DFT results

* LiUBr$_5$ (lithium uranium bromide) in C2/c: DFT-HSE06 calculated smallest direct gap 3.08 eV
* LaNi$_3$Al$_2$ intermetallic in P4/nmm: DFT-r2SCAN (remark: the magnetic order is undecided) net magnetization 0.0 μB per atom
* Na$_4$HF$_3$ in Pm$\bar{3}$m: DFT-r2SCAN frequency of the lowest Γ-point optical mode (negative values denote imaginary frequencies) 143.8 cm-1, mean clamped-ion dielectric constant 2.012, orientationally averaged refractive index in the long-wavelength limit 1.419, refractive index difference n$_e$ − n$_o$ 0.000
* ScZrHg$_2$B$_3$ (scandium zirconium mercury boride) in P$\bar{3}$m1: DFT-r2SCAN mean atomic volume 15 Å³/atom
* ZnGe$_2$Cl$_6$ in C2/c: r2SCAN+rVV10 enthalpy of formation -1.1 eV/atom
* In$_2$Se$_3$ (indium selenide) in Imm2: HSE06 + spin-orbit coupling S$_a$ (undoped, 600 K) -334 μV/K, S$_a$ (undoped, 900 K) -210 μV/K, intrinsic Seebeck coefficient along the b axis at 600 K -976 μV/K, intrinsic Seebeck coefficient along the b axis at 900 K -672 μV/K, intrinsic S$_{cc}$(600 K) -794 μV/K, intrinsic S$_{cc}$(900 K) -549 μV/K
* PbZnTe$_2$ (lead zinc telluride) in R3m, +2% biaxial strain parallel to (0001): GW (G0W0 from r2SCAN) calculated lowest direct bandgap 1.358 eV
* AlN (aluminum nitride), complex of a Li substitutional on Al and a Zn substitutional on Al (Li$_\text{Al}$–Zn$_\text{Al}$): DFT-r2SCAN charge-state transition level (+/0) referenced to the VBM 0.00 eV, charge-state transition level (0/-) referenced to the VBM 0.52 eV, charge-state transition level (-/2-) referenced to the VBM 1.20 eV, charge-state transition level (2-/3-) referenced to the VBM 2.26 eV
* Cs$_2$Al(NO$_3$)$_5$ in P3$_1$21: DFT-r2SCAN energy above the ground-state hull 0.0 meV/atom, atomization energy per atom 4.04 eV/atom, ρ 2.85 g/cm3; vs expt.: density 2.69 g/cm³ (single crystal)
* Co$_5$CuAl$_4$ intermetallic in P4/mmm, at 5 GPa: vdW-DF2 calculated E$_g$ 0.0 eV
* Ni$_2$Pt intermetallic in Fmm2: DFT-r2SCAN size of the spin moment per platinum atom with spin-orbit interaction included 0.36 μB, net spin magnetisation including spin-orbit coupling 1.98 μB per formula unit
* cubic SrNbO$_3$, (110) facet, terminated by SrNbO over 2 O: DFT-r2SCAN workfunction 3.7 eV
* Sr$_4$OBr$_6$ in P6$_3$mc: r2SCAN+rVV10 and r2SCAN electron polaron coupling constant α 2.37, binding energy of the electron polaron 61 meV, electron polaron effective mass 0.49 m0, average longitudinal optical (LO) phonon energy 25 meV
* Sr$_3$Pd$_2$Cu$_3$ intermetallic in Cmcm: DFT-r2SCAN smallest copper–copper separation d$_{min}$ 2.39 Å, minimum palladium–copper bond distance d$_{min}$ 2.53 Å, minimum strontium–copper bond distance d$_{min}$ 3.13 Å, minimum strontium–palladium bond distance d$_{min}$ 3.16 Å
* YAg2O4 in C2/c: DFT-r2SCAN shear modulus μ 54.4 GPa, modulus of elasticity in tension 146 GPa, Poisson ratio 0.34, ρ 6.96 g/cm3, bulk modulus B 149 GPa, universal elastic anisotropy (A$_U$) 0.50
* Bi$_2$SeS$_2$ in R$\bar{3}$m, free carriers (electrons): HSE06 + spin-orbit coupling largest ratio of power factor to scattering time at 300 K 2.9 ×10¹⁰ W/(m K² s), largest ratio of power factor to scattering time at 600 K 8.0 ×10¹⁰ W/(m K² s), largest ratio of power factor to scattering time at 900 K 13 ×10¹⁰ W/(m K² s)